Task: estimate the r2SCAN+rVV10 result for the 121Sb Mössbauer parameters of AgPtSb$_{6}$ in C2/m.
Answer: average Mössbauer isomer shift (IS) referenced to InSb -1.75 mm/s

Q: What does r2SCAN give for the 121Sb Mössbauer spectrum of MnSb3(PO4)6 in P1?
A: The average Mössbauer isomer shift (IS) referenced to InSb is 10.02 mm/s.

Task: estimate the r2SCAN result for the 121Sb Mössbauer parameters of Rh$_{3}$Mg$_{2}$Sb$_{2}$ in R3m.
Answer: average Mössbauer isomer shift (IS) referenced to InSb 2.52 mm/s

Task: estimate the r2SCAN result for the 121Sb Mössbauer spectrum of Ti10AuSb5 in I422.
Answer: average Mössbauer isomer shift (IS) referenced to InSb 2.33 mm/s

Q: What does r2SCAN+rVV10 give for the 121Sb Mössbauer parameters of Y$_{2}$LaSb$_{3}$ in P$\bar{3}$m1?
A: The average Mössbauer isomer shift (IS) referenced to InSb is 1.31 mm/s.

Q: What does r2SCAN give for the 121Sb Mössbauer spectrum of Zr3PdSb7 in Pnma?
A: The average Mössbauer isomer shift (IS) referenced to InSb is -0.24 mm/s.

Task: estimate the r2SCAN+rVV10 result for the 121Sb Mössbauer parameters of Sn$_{3}$BaSb$_{4}$ in Pnma.
Answer: average Mössbauer isomer shift (IS) referenced to InSb -0.74 mm/s

Q: What does r2SCAN+rVV10 give for the 121Sb Mössbauer parameters of Cs$_{2}$Sb in Pnma?
A: The average Mössbauer isomer shift (IS) referenced to InSb is 0.33 mm/s.

Q: What does r2SCAN+rVV10 give for the 121Sb Mössbauer parameters of ScPaSr$_{2}$Sb$_{4}$ in P2/m?
A: The average Mössbauer isomer shift (IS) referenced to InSb is 1.04 mm/s.